Calculated properties

Q: What does r2SCAN give for AlSi₇C₈ (F4̄3m)?
A: The lowest principal plasma energy is 2.69 eV, the ratio of the second-largest to the largest principal plasma energy is 1, the flat-surface absorptance averaged over the solar spectrum is 72 %, the visible light transmittance of a film 10 nm thick is 94 %, the −Re(ε)/Im(ε) at a wavelength of 633 nm is 0.00 and the reflectivity at 633 nm is 7 %.

Task: estimate the r2SCAN result for TiSCl (Pmmn) (wavelength: 633, thickness: 10).
Answer: lowest principal plasma energy 0.56 eV, ratio of the second-largest to the largest principal plasma energy 0.62, energy width ΔE of the transparent range above the lowest plasmon resonance 0.00 eV, reflectivity at 633 nm 19 %, −Re(ε)/Im(ε) at a wavelength of 633 nm 0.00 and L* colour parameter 55

Task: estimate the r2SCAN result for the bismuth gallium sulfide Bi₂GaS₄ (P4̄m2).
Answer: lowest principal plasma energy 1.71 eV, ratio of the second-largest to the largest principal plasma energy 1, flat-surface absorptance averaged over the solar spectrum 50 %, visible light transmittance of a film 200 nm thick 0.00 %, −Re(ε)/Im(ε) at a wavelength of 555 nm 0.00 and reflectivity at 555 nm 34 %

Q: What does PBEsol give for the silver bismuth copper selenide Ag₂BiCuSe₄ (I4̄) (wavelength: 633, thickness: 10)?
A: The lowest principal plasma energy is 2.35 eV, the ratio of the second-largest to the largest principal plasma energy is 1, the reflectivity at 633 nm is 26 %, the −Re(ε)/Im(ε) at a wavelength of 633 nm is 0.00, the L* colour parameter is 63 and the redness (a*) is -8.

Q: What does PBEsol give for Rb3In2Sb2 (Immm) (wavelength: 555, thickness: 200)?
A: The lowest principal plasma energy is 0.45 eV, the ratio of the second-largest to the largest principal plasma energy is 0.98, the reflectivity at 555 nm is 32 %, the −Re(ε)/Im(ε) at a wavelength of 555 nm is 0.00, the L* colour parameter is 64.7 and the redness (a*) is 0.00.